DFT results

Within LDA, orthorhombic Al2PAs (Pmn21, #31) is found to have a cell volume of 170.3 Å³, a number of formula units Z of 2 and a volume per atom of 21.28 Å³.

monoclinic KRbCs2F4 (P2/m, #10) was studied in optPBE-vdW, where its cell volume equals 196.5 Å³, its number of formula units Z equals 1 and its volume per atom equals 24.57 Å³.

orthorhombic TaY3O7 (Cmcm, #63) was studied in GGA-PBE, where its cell volume (44 atoms) equals 588.8 Å³ and its volume per atom equals 13.38 Å³.

trigonal Ga3Cd3Si2SbO14 (P321, #150) was studied in SevenNet-0 (machine-learned potential), where its cell volume (Z = 1) equals 288.8 Å³.